MnNb3S6 [P6322] / DFT-PBEsol / resistivity ρ at 300 K 88.0 μΩ-cm [measured: resistivity 150 μΩ cm (298 K, layered crystal)]
CuSrSF(100) surface [P4/nmm, no. 129], outermost layer CuSrSF, subsurface CuSrSF / DFT (r2SCAN) / surface energy σ 0.69 J m-2